Simulation summary

[DFT-PBEsol] ferroelectric LiNbO3 [R3c]: cell volume V (hexagonal axes) = 315.2 Å³, number of atoms in the cell = 30
[DFT-PBE] monoclinic Na2BeGeO4 [#7]: volume of the conventional unit cell = 188.5 Å³, number of formula units Z = 2, volume per atom = 11.78 Å³
[DFT-r2SCAN] cubic Cs2PtF6 [#225]: unit cell volume = 731.6 Å³, number of formula units Z = 4, volume per atom = 20.32 Å³
[DFT-PBE] Lu2Si4TaNbO16 [P-4m2]: unit cell volume = 266.2 Å³, number of formula units Z = 1, volume per atom = 11.09 Å³
[DFT-PBEsol] LaRhP [P63/mmc]: volume of the conventional unit cell (6 atoms) = 119.9 Å³, volume per atom = 19.98 Å³
[DFT-r2SCAN] orthorhombic La5CO4 [#71]: unit cell volume = 357.2 Å³, number of atoms in the cell = 20
[DFT-PBEsol] orthorhombic Sn2Pb5Si [#25]: cell volume V (Z = 1) = 292.2 Å³, volume per atom = 36.52 Å³
[HSEsol+SOC] trigonal Nb4Ta3Mo2 [#164]: conventional cell volume (9 atoms) = 152.0 Å³
[DFT-r2SCAN] KTaW2O9 [C2]: cell volume (Z = 2) = 372.8 Å³
[DFT-r2SCAN] Rb3NiO3 [Amm2]: unit cell volume = 291.1 Å³, number of formula units Z = 2
[DFT-r2SCAN] diamond cubic Sn: unit cell volume = 283.2 Å³, number of atoms in the cell = 8
[DFT-r2SCAN] tetragonal AuSbAs2 [#122]: conventional cell volume (16 atoms) = 433.6 Å³, volume per atom = 27.10 Å³
[DFT (LDA)] orthorhombic Ba2PbSrO4 [#65]: volume of the unit cell = 293.7 Å³, number of atoms in the cell = 16
[DFT-r2SCAN] Zr2O3 [P-4m2]: conventional cell volume = 56.30 Å³, number of atoms in the cell = 5
[optB86b-vdW] orthorhombic HfTiSi2 [#65]: conventional cell volume = 127.9 Å³, number of formula units Z = 2
[optB88-vdW] tetragonal La2Bi2O4I3Br [#107]: cell volume V (24 atoms) = 609.2 Å³, volume per atom = 25.38 Å³